Computed values

According to SevenNet-l3i5 (machine-learned potential), pyrite-type PtBi2 [Pa-3, cubic] has a unit-cell volume of 318.2 Å³, a number of formula units Z of 4 and a volume per atom of 26.52 Å³. At the SevenNet-l3i5 (machine-learned potential) level, VGe2 [P6222] shows a unit cell volume (Z = 3) of 134.3 Å³. At the PET-OMAD-S (machine-learned potential) level, Y2InGaSe [Cm, monoclinic] shows a cell volume of 232.0 Å³ and a number of formula units Z of 2. At the r2SCAN level, GeZrO3 [Pm-3m, cubic] shows a volume of the conventional unit cell of 69.41 Å³ and a number of formula units Z of 1. At the PBEsol level, 4H-Cu [P63/mmc] shows a volume of the conventional unit cell (4 atoms) of 45.23 Å³. At the r2SCAN level, Fe2Ir9Zn [P4/mmm] shows a conventional cell volume (12 atoms) of 166.6 Å³. At the r2SCAN+SOC level, BaNbS3 [Pm-3m, cubic] shows a cell volume V of 116.0 Å³ and a number of formula units Z of 1. At the EAM (force field) level, Pd2Au8Ag [C2/m, monoclinic] shows a unit cell volume of 363.1 Å³, a number of atoms in the cell of 22 and a volume per atom of 16.51 Å³. According to r2SCAN, tetragonal TiH2 has a conventional cell volume (Z = 2) of 42.59 Å³. According to r2SCAN, HfNbMo [Amm2, orthorhombic] has a cell volume (Z = 8) of 451.0 Å³. According to r2SCAN, BaAl2Ge [Amm2, orthorhombic] has a unit cell volume of 397.9 Å³ and a number of atoms in the cell of 16. At the r2SCAN+U level, LiNiOF [Pmc21] shows a cell volume V (Z = 4) of 146.1 Å³ and a volume per atom of 9.130 Å³. At the PBEsol level, CdHgZn2Te4 [I-4, tetragonal] shows a volume of the conventional unit cell of 494.3 Å³ and a number of formula units Z of 2. At the PBE level, Zn2SSe [P3m1, trigonal] shows a cell volume V of 87.52 Å³ and a number of formula units Z of 1. According to MACE-MPA-0 (machine-learned potential), Cs2AgAuBr2Cl4 [Fmmm, orthorhombic] has a volume of the conventional unit cell of 1347 Å³, a number of atoms in the cell of 40 and a volume per atom of 33.67 Å³. According to r2SCAN, CuNiAl3 [Cmcm, orthorhombic] has a unit cell volume (20 atoms) of 262.7 Å³. According to r2SCAN+rVV10, MgH2F4 [Fdd2] has a conventional cell volume of 525.3 Å³ and a number of atoms in the cell of 56. According to HSE06, ZnPo [F-43m] has a unit cell volume (Z = 4) of 256.8 Å³. At the r2SCAN+rVV10 level, tetragonal GeS2 [I-42d] shows a unit cell volume of 278.5 Å³ and a number of formula units Z of 4. According to HSE06, ScPbO2Cl [I4mm] has a unit cell volume of 181.7 Å³ and a number of atoms in the cell of 10. According to SevenNet-0 (machine-learned potential), BaFe2S3 [Cmcm, orthorhombic] has a unit cell volume of 483.2 Å³ and a number of atoms in the cell of 24. According to r2SCAN+rVV10, Tl3Sb2Cl9 [Pnma, orthorhombic] has a unit-cell volume (Z = 4) of 1667 Å³. At the r2SCAN+D3(BJ) level, ZnSnO2 [P4mm, tetragonal] shows a volume of the conventional unit cell of 67.10 Å³ and a number of atoms in the cell of 4. At the LDA level, Al6PN2As3 [P31m, trigonal] shows a cell volume V of 204.6 Å³ and a number of atoms in the cell of 12.